Computed values

## Ca2MgNBi (P4/mmm, no. 123)
r²SCAN results
bulk modulus: 65 GPa

## fcc gold
GGA-PBEsol results
intrinsic resistivity at 300 K: 2.4 uOhm cm
experiment: resistivity 2.22 μΩ cm (fcc, 298 K)

## C19H19FeN (P2_1, no. 4)
r²SCAN+rVV10 results
mean Bader atomic volume of nitrogen: 16.3 Å^3
mean Bader atomic volume of hydrogen: 6.7 Å^3
mean Bader atomic volume of iron: 10.2 Å^3
mean Bader atomic volume of carbon: 10.5 Å^3

## AgAuSn4 (I-4m2, no. 119)
r²SCAN results
EFG asymmetry parameter η at the Ag site: 0.00

## I41/amd MoB(001) on Pnnm RuSb2(101)
r²SCAN+rVV10 results
remark: this method failed a lab check: work of separation
ideal work of separation: 2.65 J m⁻²

## ZrMnSi2 (Immm), double counting: fixed, kelvin: 600
PBEsol+DMFT at 600 K with a fixed double counting results
magnetic-ion share of the DMFT DOS at the gap edge where that share is smaller (0 if gapless or if a wide band sets the gap): 0.00 %
site-averaged persistent magnetic moment μ_Mn in DMFT: 1.10 Bohr magnetons

## Rb2MoO2S2 (C2/c, no. 15), at 300 K
r²SCAN+rVV10 results
heat-carrier mean free path (median): 9.5 nm
median group speed of heat-conducting phonon modes: 1.6 km s⁻¹
median τ_ph (heat carriers): 5.3 ps

## RbCe2AgSe4 (Cmcm, no. 63)
r²SCAN+rVV10 results
normalized first moment of the occupied Ce 4f projected density of states about the VBM: -0.22 eV
selenium 4p occupation number per atom: 4.7
normalized first moment of the occupied Se 4p projected density of states about the VBM: -2.73 eV

## Gd2Cu2O2TeS (P4mm)
r²SCAN shifted to the HSE06 gap results
n_o(589 nm): 3.04
refractive index n_c at 589 nm: 2.89

## CaPdPtGa2 (I-4m2)
r²SCAN results
density of states at the Fermi level: 0.47 per eV per atom

## PdTeO3 (C2/m, no. 12)
r²SCAN+rVV10 results
energy above the ground-state hull: 98 meV atom⁻¹
cohesive energy per atom: 3.92 eV per atom
D_calc: 6.17 g/cm³
spin-orbit-corrected formation energy per atom: -0.810 eV per atom

## ordered Al0.5Ga0.5 (Amm2, no. 38), 1 + 1 superlattice
WC results
DOS near E_F (about ±0.4 eV): 0.396 states/eV per atom

## Ga2Ti7O6 (C2/m, no. 12), at 300 K
r²SCAN results
phonon frequency below which 50% of the heat is carried for a grain size of 100 nm: 118 cm-1
phonon frequency below which 90% of the heat is carried for a grain size of 100 nm: 240 cm-1

## KCaBr3 (potassium calcium bromide) (Pnma, no. 62)
r²SCAN+rVV10 results
K rms displacement from equilibrium along a, ⟨u_a²⟩^(1/2), at 298 K: 0.165 Å
b-axis RMS displacement of K at 298 K: 0.204 Å
root-mean-square displacement of potassium along the c axis at 298 K: 0.196 Å
Ca rms displacement from equilibrium along a, ⟨u_a²⟩^(1/2), at 298 K: 0.124 Å
b-axis RMS displacement of Ca at 298 K: 0.132 Å
root-mean-square displacement of calcium along the c axis at 298 K: 0.140 Å

## chalcopyrite CdSiAs2 (I-42d), at 600 K
r²SCAN results
heat-carrier mean free path (median): 100 nm
median group speed of heat-conducting phonon modes: 2.3 km s⁻¹
median τ_ph (heat carriers): 36 ps

## InGeSbS (P3m1, no. 156)
r²SCAN+D3(BJ) results
D_calc: 5.037 g/cm³
mean nearest-neighbour distance: 2.587 Å
lattice constant a: 4.009 Å
c-axis lattice parameter: 8.082 Å
mean Sb-site bond distance (CN = 3): 2.633 Å

## Hg2ZnSSe2 (Imm2, no. 44)
LDA results
remark: doubtful: it includes the strain energy of another functional's geometry
ΔE_f: -0.35 eV per atom

## Ti2Ta4Al3C3 (C2/c, no. 15)
r²SCAN results
plasma energy ħω_p: 3.86 eV
v_F,rms: 5.04 ×10⁵ m/s
ρ·λ: 17.9 ×10⁻¹⁶ Ω m²
ω_p,min: 2.57 eV
largest principal value of ω_p: 4.37 eV
electrical resistivity times electron mean free path (ρ·λ) for transport along the best axis: 14.5 ×10⁻¹⁶ Ω m²

## ScInAl2N4 (P3m1), neutral In vacancy, 32-atom cell
GGA-PBEsol results
M_tot per cell: 2.996 Bohr magnetons
highest spin moment of any atom: 0.488 Bohr magnetons

## CuAu5Ge (C2/c, no. 15)
r²SCAN results
copper electric field gradient (V_zz): -2.12 ×10²¹ V/m²
EFG asymmetry parameter η at the Cu site: 0.50
magnitude of the Cu quadrupole coupling constant: 11.3 MHz
highest nuclear quadrupole resonance frequency of copper: 5.89 MHz
germanium electric field gradient (V_zz): -7.30 ×10²¹ V/m²
EFG asymmetry parameter η at the Ge site: 0.20

## BaBe2(BO3)2 (Fddd, no. 70)
r²SCAN results
electron effective mass along [100]: 0.39 m_0
m_e* along c: 0.60 m_0
electron mass parallel to the b-axis: 0.66 m_0

## Mn3Co4Si (I4/mmm, no. 139)
r²SCAN results
V/N: 11.2 Å^3/atom

## Sc2Ir2Ga3 (C2/m, no. 12)
r²SCAN results
real part of the dielectric function at 633 nm: 2.3
imaginary part of the dielectric function at 633 nm: 15

## K2FeVS4 (Fddd, no. 70)
HSE results
calculated VBM–CBM gap: 2.01 eV